Simulation summary

SCAN run on In₄PN₃ (P6₃mc) (remark: doubtful: it includes the strain energy of another functional's geometry) finished: ΔH_mix relative to InN (P63mc) and InP (P63mc) = 91.46 meV atom⁻¹